DFT results

La6RhAg2C (No. 14)
functional: r²SCAN
mean atomic volume: 29.2 Å3/atom

La2TiPd9 (P4/mmm)
functional: r²SCAN
mean atomic volume: 17.2 Å3/atom

CaLaGa3O7 (No. 35)
functional: r²SCAN
mean atomic volume: 13.9 Å3/atom

Gd2Ni2In (No. 127)
functional: r²SCAN
mean atomic volume: 20.2 Å3/atom

Y3AgGa2 (No. 123)
functional: r²SCAN
mean atomic volume: 23.1 Å3/atom

MgZn4Co6O16 (No. 8)
functional: r2SCAN+U
mean atomic volume: 9.9 Å3/atom

Sr2AlPaO6 (No. 14)
functional: r²SCAN
mean atomic volume: 13.3 Å3/atom

Mg2ZnO3 (P-3m1)
functional: r²SCAN
mean atomic volume: 9.4 Å3/atom